DFT-r2SCAN gives Na4Ag6Hg2S7 (Fmm2) a conventional cell volume of 1659 Å³ and a number of atoms in the cell of 76.
DFT-r2SCAN predicts that Pd2Zn (Pnma) has a conventional cell volume (12 atoms) of 171.8 Å³.
DFT-r2SCAN predicts that rock salt CsF has a conventional cell volume (Z = 4) of 219.1 Å³.
DFT-r2SCAN gives CoPtBe2 (Fm-3m) a conventional cell volume (16 atoms) of 160.8 Å³ and a volume per atom of 10.05 Å³.